We ran GFN1-xTB (tight binding) on Ge3Si2C in Cm and found that its cell volume V (12 atoms) is 225.3 Å³.

We ran MACE-MPA-0 (machine-learned potential) on FeCoMn2 in F-43m and found that its volume of the unit cell is 177.9 Å³ and its number of formula units Z is 4.

When SiC in Imm2 is calculated with r2SCAN, the unit-cell volume is 90.27 Å³ and the number of atoms in the cell is 8.

We ran PBEsol+SOC on Mg4As2S in P-6m2 and found that its volume of the conventional unit cell (Z = 1) is 181.8 Å³ and its volume per atom is 25.97 Å³.

We ran r2SCAN on Y6Bi17PdO36 in P1 and found that its unit cell volume (60 atoms) is 1030 Å³.

We ran r2SCAN+rVV10 on BaAg2PbCl6 in R3 and found that its unit cell volume (hexagonal axes, 30 atoms) is 829.5 Å³.

When NbSiAs in P4/nmm is calculated with r2SCAN, the unit cell volume (Z = 2) is 97.20 Å³.

We ran BEEF-vdW on Nb2Pt2S6TeSe in Cm and found that its cell volume is 519.1 Å³ and its number of atoms in the cell is 24.

We ran rev-vdW-DF2 on SnO in Pnma and found that its volume of the unit cell (Z = 4) is 153.5 Å³ and its volume per atom is 19.19 Å³.

We ran r2SCAN+rVV10 on NaSiO2(OH) in P21 and found that its volume of the unit cell is 136.9 Å³ and its number of atoms in the cell is 12.

We ran r2SCAN on Hf3CoNi2Ga3 in P-62m and found that its conventional cell volume (9 atoms) is 136.3 Å³ and its volume per atom is 15.15 Å³.

When TaWN2 in Cmc21 is calculated with PET-OMat-S (machine-learned potential), the volume of the conventional unit cell (Z = 4) is 171.0 Å³.

When ZrTaSe in P4/nmm is calculated with r2SCAN+rVV10, the cell volume is 120.3 Å³ and the number of atoms in the cell is 6.

When Lu2Pt3PdGa2 in P3m1 is calculated with MACE-MPA-0 (machine-learned potential), the unit cell volume is 147.0 Å³ and the number of formula units Z is 1.

We ran r2SCAN+D3(BJ) on LaOH in F-43m and found that its unit-cell volume (12 atoms) is 180.8 Å³ and its volume per atom is 15.07 Å³.

We ran MACE-MPA-0 (machine-learned potential) on NbZrC2 in P3m1 and found that its unit-cell volume is 222.0 Å³ and its number of formula units Z is 4.

We ran LDA on ZrScB4 in P6/mmm and found that its conventional cell volume is 58.32 Å³ and its number of atoms in the cell is 6.

We ran r2SCAN on Al3P2As in P3m1 and found that its cell volume V is 128.1 Å³ and its number of atoms in the cell is 6.

When Ba4MgAgSi2 in I4/mcm is calculated with r2SCAN, the unit cell volume (32 atoms) is 1021 Å³ and the volume per atom is 31.90 Å³.

We ran r2SCAN on SrCaPd4Sn2 in P-6m2 and found that its conventional cell volume (8 atoms) is 178.4 Å³ and its volume per atom is 22.30 Å³.

We ran OFR2 on MgTaPt2 in P4/mmm and found that its volume of the conventional unit cell is 62.50 Å³ and its number of formula units Z is 1.

We ran SevenNet-l3i5 (machine-learned potential) on NbMoSe2Te2 in P2/m and found that its cell volume V is 159.1 Å³ and its number of atoms in the cell is 6.

When InAl2AsSb2 in Cm is calculated with PET-OMat-S (machine-learned potential), the unit cell volume (12 atoms) is 356.2 Å³.

We ran r2SCAN+D3(BJ) on BiSF in P63mc and found that its volume of the conventional unit cell (Z = 2) is 127.8 Å³ and its volume per atom is 21.29 Å³.